formula, space group, method, remark, result
PtGa2Br8, C2/m, r²SCAN+rVV10, -, unit-cell volume (Z = 2) 685.5 Å³
Tc2As3P5, P1, hybrid DFT (HSE06), -, unit-cell volume 168.7 Å³; number of formula units Z 1
Ba2WMoO8, I-4, DFT (r2SCAN), -, unit-cell volume 403.2 Å³; number of formula units Z 2; volume per atom 16.80 Å³
La6InGa, Pm, r²SCAN+rVV10, -, unit-cell volume 514.2 Å³; number of formula units Z 2
ordered Sc2S0.5Se0.5Te2, R3m, rev-vdW-DF2, -, "unit-cell volume (hexagonal axes, 30 atoms) 797.3 Å³"
Ta2TiMo5, I4/mmm, PET-MAD-S 1.6 (machine-learned potential), -, unit-cell volume 260.5 Å³; number of formula units Z 2
FeIrP, Amm2, DFT-PBE, -, unit-cell volume (Z = 6) 230.9 Å³; volume per atom 12.83 Å³
CuNiF8, C2, DFT (r2SCAN), -, unit-cell volume (40 atoms) 445.2 Å³
Zr3Zn2, P42/mnm, DFT-PBE, -, unit-cell volume (20 atoms) 393.2 Å³; volume per atom 19.66 Å³
VPt, P4/mmm, DFT-PBEsol, -, unit-cell volume 27.68 Å³; number of formula units Z 1
dhcp Al, -, DFT-PBE, -, unit-cell volume 66.29 Å³; number of atoms in the cell 4
K2P2S6, Immm, r²SCAN+rVV10, -, unit-cell volume 503.6 Å³; number of formula units Z 2
FeO2, Fd-3m, DFT-PBE, -, unit-cell volume 509.4 Å³; number of atoms in the cell 48
MgCdSn2O4, Amm2, MACE-MPA-0 (machine-learned potential), doubtful: it relaxed to a cell whose proportions differ from the given one's by over 8%, unit-cell volume 271.7 Å³; number of formula units Z 2
Ba4B11O20F, Cmc2_1, PBE+D3, -, unit-cell volume 1760 Å³; number of formula units Z 4
GeSc2Se2Te2, Imm2, PET-OMAD-S (machine-learned potential), -, unit-cell volume (14 atoms) 356.0 Å³
cubic Tl2Cd2(SO4)3, -, hybrid DFT (HSE06), -, unit-cell volume 1166 Å³; number of formula units Z 4
Sr2Au3Cd5, Ibam, DFT (r2SCAN), -, unit-cell volume 1009 Å³; number of formula units Z 4; volume per atom 25.23 Å³
Fe6Si6H, P3, DFT (r2SCAN), -, unit-cell volume (Z = 2) 265.2 Å³; volume per atom 10.20 Å³
ScAuF4, R-3m, DFT-PBE, -, "unit-cell volume (hexagonal axes, 18 atoms) 252.6 Å³"
Ge4SSeTe2, Fmm2, hybrid DFT (HSE06), -, unit-cell volume 804.4 Å³; number of formula units Z 4
Mn3Ga2Al2, C2/m, DFT (r2SCAN), -, unit-cell volume (Z = 2) 197.8 Å³
MnCo4Ni4, I4/mmm, DFT (r2SCAN), -, unit-cell volume (18 atoms) 197.1 Å³; volume per atom 10.95 Å³
Al5NP2As2, R3m, DFT (r2SCAN), -, unit-cell volume (hexagonal axes) 578.2 Å³; number of atoms in the cell 30
NbV3S4Se4, P3m1, PBE+D3(BJ), -, unit-cell volume (Z = 1) 221.1 Å³; volume per atom 18.43 Å³
Rb2CuAlCl6, C2, DFT-PBE, -, unit-cell volume 740.2 Å³; number of atoms in the cell 20; volume per atom 37.01 Å³
ordered SrSn0.5Ge0.5F4, P4mm, rVV10, -, unit-cell volume (12 atoms) 184.9 Å³
TiSiSe4, C2/m, r²SCAN+rVV10, -, unit-cell volume 581.3 Å³; number of formula units Z 4; volume per atom 24.22 Å³
ScCd2, P6/mmm, BEEF-vdW, -, unit-cell volume (Z = 1) 68.02 Å³
MoSe, Pmm2, r²SCAN+rVV10, -, unit-cell volume (Z = 40) 1565 Å³; volume per atom 19.56 Å³
GaB4P5, Cm, DFT-PBEsol, -, unit-cell volume (20 atoms) 259.5 Å³; volume per atom 12.98 Å³
Ir2CuAl, P4/mmm, PET-OMAD-S (machine-learned potential), -, unit-cell volume 51.88 Å³; number of formula units Z 1; volume per atom 12.97 Å³